Simulation summary

r2SCAN meta-GGA gives ScOs₂Ga [Fm3̄m] a ρ_calc of 13.65 g/cc, a signed distance to the hull of all other phases (positive above) of 327 meV atom⁻¹, a cohesive energy of the solid of 5.89 eV per atom and a N(E_F) of 1.06 per eV per atom.
r2SCAN meta-GGA predicts that Ba₄Zn₃ [R3̄m] has a shear elastic modulus of 10.5 GPa, a modulus of elasticity of 26.2 GPa, a Poisson's ratio (μ) of 0.25, a ρ_calc of 4.54 g/cc, a bulk modulus of elasticity of 17.4 GPa and a universal anisotropy index A^U of 0.11.
SevenNet-0 (machine-learned potential) gives CuScTe2 [I-42d] an elastic constant C44 of 12.01 GPa, a Voigt-Reuss-Hill Poisson ratio ν_VRH of 0.406, a polycrystalline longitudinal sound velocity of 3.521 km/s, an isotropic aggregate V_S of 1.401 km/s and an elastic Debye temperature θ_D of 149.7 K.
r²SCAN+SOC predicts that HfRh₃B [Pm3̄m] (remark: The undoped crystal's own electrons and holes change the coefficient by 10 μV/K or more up to 10²⁰ per cm³ at 300 K, up to 10²¹ at 600 K and up to 10²¹ at 900 K, and the second set's often at heavier doping and lower temperature too. Those values, of which some even have their sign reversed, hang on the gap, and on giving electrons and holes the same relaxation time. r2SCAN usually makes a gap too narrow. HSE06 gives these bands a gap of 0.11 eV) has a thermoelectric power of the undoped crystal at 300 K with density-of-states scattering of -140 μV K⁻¹, a thermoelectric power of the undoped crystal at 600 K with density-of-states scattering of -95 μV K⁻¹ and a thermoelectric power of the undoped crystal at 900 K with density-of-states scattering of -73 μV K⁻¹.